Simulation summary

Crystal & Space group & Case & Functional & Remark & Result \\
\hline
cubic BaF2 & Fm-3m & K on Ba's site, in the growth that favours it most & r2SCAN with HSE06 band edges & further charges may be stable & formation energy at the VBM for charge state 0 0.49 eV; formation energy at the VBM for charge state -1 2.94 eV \\
inverse spinel magnesium gallate & P4$_{1}$22 & Li at the Mg position, in the growth environment that most promotes this defect & r2SCAN with HSE06 band edges & - & formation energy at the VBM for charge state 0 1.78 eV; formation energy at the VBM for charge state -1 3.31 eV \\
BaDy2PdO5 & P4/mbm & Pd on Ba's site, in the growth that favours it most & r2SCAN with HSE06 band edges & - & formation energy at the VBM for charge state +2 2.12 eV; formation energy at the VBM for charge state +1 2.08 eV; formation energy at the VBM for charge state -1 4.09 eV; formation energy at the VBM for charge state -2 6.79 eV \\
alpha-lead(II) oxide & - & vanadium at the Pb position, in the growth environment that most promotes this defect & r2SCAN+rVV10 with HSE06 band edges & further charges may be stable & formation energy at the VBM for charge state +1 1.14 eV; formation energy at the VBM for charge state 0 2.88 eV; formation energy at the VBM for charge state -1 5.24 eV \\
alpha-titanium nitride bromide & - & C at the N position, μ$_{i}$ fixed by the host's decomposition phases & r2SCAN+rVV10 with HSE06 band edges & further charges may be stable & formation energy at the VBM for charge state +1 2.25 eV; formation energy at the VBM for charge state 0 3.55 eV; formation energy at the VBM for charge state -1 3.58 eV \\
Bi2O2(SeO4) & Ccce & F on O's site, site 8h at 0.25 0 0.01, in equilibrium with the phases into which the crystal would decompose & r2SCAN with HSE06 band edges & - & formation energy at the VBM for charge state +1 -1.37 eV; formation energy at the VBM for charge state 0 1.55 eV; formation energy at the VBM for charge state -1 3.46 eV \\
half-Heusler TaCoSn & F-43m & Ga on Sn's site, in the growth that favours it most & r2SCAN with HSE06 band edges & - & formation energy at the VBM for charge state 0 1.39 eV; formation energy at the VBM for charge state -1 1.41 eV \\
tetragonal sodium tetrasulfide (NaS$_{2}$) & I$\bar{4}$2d & vacant Na site, position 8d, fractional coordinates 0.27, 0.25, 0.12, growth limit with the lowest E$_{form}$ for this defect & r2SCAN with HSE06 band edges & further charges may be stable & formation energy at the VBM for charge state 0 0.78 eV; formation energy at the VBM for charge state -1 1.86 eV \\
orthorhombic barium palladium sulfide BaPdS$_{2}$ & Cmcm & vacant S site, in the growth environment that most promotes this defect & r2SCAN+rVV10 with HSE06 band edges & further charges may be stable & formation energy at the VBM for charge state +1 0.89 eV; formation energy at the VBM for charge state 0 1.45 eV \\
HgBeS2 & I-42d & Hg on S's site, in the growth that favours it most & r2SCAN with HSE06 band edges & - & formation energy at the VBM for charge state +2 -0.86 eV; formation energy at the VBM for charge state 0 3.21 eV; formation energy at the VBM for charge state -1 5.60 eV; formation energy at the VBM for charge state -2 8.26 eV \\
monoclinic Sc$_{2}$GeTe$_{4}$ & C2/m & Ge antisite on the Sc site, in the growth environment that most promotes this defect & r2SCAN+rVV10 with HSE06 band edges & - & formation energy at the VBM for charge state -1 0.40 eV \\
orthorhombic Mg$_{2}$(SeO$_{3}$)F$_{2}$ & Pnma & Al at the Mg position, in the growth environment that most promotes this defect & r2SCAN with HSE06 band edges & - & formation energy at the VBM for charge state +1 -1.99 eV; formation energy at the VBM for charge state 0 2.62 eV; formation energy at the VBM for charge state -1 7.48 eV; formation energy at the VBM for charge state -2 13.66 eV; formation energy at the VBM for charge state -3 19.18 eV \\